First-principles data

formula  space group  theory  result
niningerite (magnesium sulfide)  -  PET-OMAD-S+D3(BJ) (machine-learned potential)  unit cell volume (Z = 4) 133.6 Å³; volume per atom 16.70 Å³
Fe2BiScO6  #12  PBEsol  cell volume 208.5 Å³; number of atoms in the cell 20
BiTh2Te  #123  r2SCAN+rVV10  unit cell volume (Z = 1) 117.4 Å³; volume per atom 29.36 Å³
rock-salt lead selenide  #225  PBEsol  unit-cell volume 227.3 Å³; number of atoms in the cell 8; volume per atom 28.41 Å³
In6Al2N4As3P  Cm  PBEsol  conventional cell volume 695.5 Å³; number of formula units Z 2
PtTa  #51  optB88-vdW  conventional cell volume (Z = 2) 66.10 Å³
GeSi8C3  #156  r²SCAN  unit-cell volume (Z = 1) 179.7 Å³; volume per atom 14.97 Å³
Co2PCl  #156  PET-OMat-S (machine-learned potential)  unit cell volume (Z = 1) 60.09 Å³
Rh2Nb  #62  r²SCAN  cell volume 180.1 Å³; number of formula units Z 4; volume per atom 15.01 Å³
Li5NaTePo2  #44  r²SCAN  cell volume 469.4 Å³; number of formula units Z 2
germanium  #141  PBEsol  cell volume 93.95 Å³; number of atoms in the cell 4; volume per atom 23.49 Å³
Zr2SiGe  #31  PET-MAD-S 1.6 (machine-learned potential)  volume of the conventional unit cell 146.0 Å³; number of formula units Z 2; volume per atom 18.25 Å³
Ge3Bi2Te6  R3m  LDA  cell volume V (hexagonal axes, 33 atoms) 960.4 Å³; volume per atom 29.10 Å³
Ca4Cu2SbAsBi2  #8  r²SCAN  volume of the conventional unit cell 536.0 Å³; number of formula units Z 2
C10H18Br2N4Se2Sn  #2  rVV10  unit-cell volume (Z = 1) 425.5 Å³
Co4AgSe8  F-43m  PET-OMat-S (machine-learned potential)  unit-cell volume (52 atoms) 1048 Å³
Ir2CoHfSi4  #6  PBEsol  unit cell volume 113.7 Å³; number of formula units Z 1
AgHf2ScN  #123  r²SCAN  cell volume (Z = 1) 85.20 Å³
InTlH6  Fm-3m  r²SCAN  cell volume 463.4 Å³; number of formula units Z 4
InSnAs  F-43m  PBEsol  unit-cell volume (12 atoms) 332.5 Å³; volume per atom 27.71 Å³
BeGeN2  I-42d  PBEsol  cell volume V 147.0 Å³; number of formula units Z 4
CoMgO3  #148  r2SCAN+rVV10  unit cell volume (hexagonal axes, 30 atoms) 276.8 Å³; volume per atom 9.228 Å³
SnCd2SiO6  #146  PBEsol  unit cell volume (hexagonal axes) 350.5 Å³; number of atoms in the cell 30
Ge2CdS2Te  P3m1  r²SCAN  unit cell volume (Z = 1) 140.1 Å³
TiSiC2  #156  PET-OMat-S (machine-learned potential)  unit-cell volume (Z = 4) 190.5 Å³; volume per atom 11.90 Å³
Y8P4TeSe3  #44  PBEsol  unit cell volume 747.6 Å³; number of atoms in the cell 32
Na2IBr  #123  TPSS  unit cell volume 125.4 Å³; number of formula units Z 1; volume per atom 31.35 Å³
Ni4P3S5  R3  r²SCAN  conventional cell volume (hexagonal axes) 520.2 Å³; number of atoms in the cell 36
MnRh2WO8  P2/m  r²SCAN  unit cell volume (12 atoms) 126.1 Å³
Cu2Dy2Ge3  #63  r²SCAN  cell volume (28 atoms) 503.7 Å³
WHfSi  #62  PET-OMat-S (machine-learned potential)  unit cell volume (Z = 4) 200.0 Å³
MoTi3Zr2N6  #8  r²SCAN  unit cell volume (24 atoms) 251.6 Å³; volume per atom 10.48 Å³